r2SCAN gives Sr2PdTiO6 (I4/m) a n(Pd 4d) per atom summed over filled states of 7.8, a Pd 4d-band center vs. VBM (occupied states) of -4.09 eV, a n(Ti 3d) per atom summed over filled states of 2.0, a Ti 3d-band center vs. VBM (occupied states) of -3.50 eV, a n(O 2p) per atom summed over filled states of 5.0 and an O 2p-band center vs. VBM (occupied states) of -2.48 eV.
HSE06 predicts that AlSiCN (Pmn2_1) has a theoretical band gap of 4.0 eV.
r2SCAN+rVV10 gives Cu2Hg2O5 (P2/c) a net magnetic moment μ of 0.0 μB/atom.
r2SCAN+rVV10 predicts that a neutral Ru interstitial in hexagonal perovskite Ba3LaRu2O9 (30-atom simulation cell) has a total spin moment per cell of 6 Bohr magnetons and a maximum atom-resolved spin moment of 0.948 Bohr magnetons.